Calculated properties

sodium ferrate(IV) [C2/c], double counting: following, kelvin: 600; PBEsol+DMFT at 600 K; magnetic-ion contribution to the states at the poorer edge of the DMFT gap (0 if there is no gap or a wide band sets it) 44 %
vanadium(IV) oxide [Pbcn], double counting: following, kelvin: 600; PBEsol+DMFT at 600 K; magnetic-ion contribution to the states at the poorer edge of the DMFT gap (0 if there is no gap or a wide band sets it) 0.0 %
Co2Ni [Pnma], double counting: fixed, kelvin: 600; PBEsol+DMFT at 600 K with a fixed double counting; magnetic-ion contribution to the states at the poorer edge of the DMFT gap (0 if there is no gap or a wide band sets it) 0.0 %
AcNi4Pb [Cmmm], double counting: fixed, kelvin: 600; PBEsol+DMFT at 600 K with a fixed double counting; magnetic-ion contribution to the states at the poorer edge of the DMFT gap (0 if there is no gap or a wide band sets it) 0.0 %
manganous ferrite [Imma], double counting: following, kelvin: 600; PBEsol+DMFT at 600 K; magnetic-ion contribution to the states at the poorer edge of the DMFT gap (0 if there is no gap or a wide band sets it) 27 %
LiMoO3 [R3c], double counting: following, kelvin: 600; PBEsol+DMFT at 600 K; magnetic-ion contribution to the states at the poorer edge of the DMFT gap (0 if there is no gap or a wide band sets it) 0.0 %
Zr2FeCoSb2 [P-4m2], j: 0.41, double counting: fixed, kelvin: 600; PBEsol+DMFT at 600 K with J = 0.41 eV and a fixed double counting; magnetic-ion contribution to the states at the poorer edge of the DMFT gap (0 if there is no gap or a wide band sets it) 0.0 %
MnTaO3F [P21], double counting: following, kelvin: 600; PBEsol+DMFT at 600 K; magnetic-ion contribution to the states at the poorer edge of the DMFT gap (0 if there is no gap or a wide band sets it) 1 %
inverse spinel cupric ferrite [Imma], double counting: following, kelvin: 600; PBEsol+DMFT at 600 K; magnetic-ion contribution to the states at the poorer edge of the DMFT gap (0 if there is no gap or a wide band sets it) 6 %
FeBr3 [R-3], double counting: following, kelvin: 600; PBEsol+DMFT at 600 K with no U on the anions; magnetic-ion contribution to the states at the poorer edge of the DMFT gap (0 if there is no gap or a wide band sets it) 17 %
Zr5Mn5Si5H3 [Pmmn], u: 5.4, double counting: fixed, kelvin: 600; PBEsol+DMFT at 600 K with U = 5.4 eV and a fixed double counting; magnetic-ion contribution to the states at the poorer edge of the DMFT gap (0 if there is no gap or a wide band sets it) 0.0 %
Fe7PtN [I-4m2], double counting: fixed, kelvin: 600; PBEsol+DMFT at 600 K with a fixed double counting; magnetic-ion contribution to the states at the poorer edge of the DMFT gap (0 if there is no gap or a wide band sets it) 0.0 %
Cs2NaTiBr6 [Fm-3m], double counting: following, kelvin: 600; PBEsol+DMFT at 600 K; magnetic-ion contribution to the states at the poorer edge of the DMFT gap (0 if there is no gap or a wide band sets it) 86 %
VO [Pmmn], double counting: following, kelvin: 600; PBEsol+DMFT at 600 K; magnetic-ion contribution to the states at the poorer edge of the DMFT gap (0 if there is no gap or a wide band sets it) 91 %
TiCo2Pt [P4/mmm], kelvin: 600; PBEsol+DMFT at 600 K; magnetic-ion contribution to the states at the poorer edge of the DMFT gap (0 if there is no gap or a wide band sets it) 0.0 %
Ac2CuNiO6 [Fm-3m], double counting: fixed, kelvin: 600; PBEsol+DMFT at 600 K with a fixed double counting; magnetic-ion contribution to the states at the poorer edge of the DMFT gap (0 if there is no gap or a wide band sets it) 0.0 %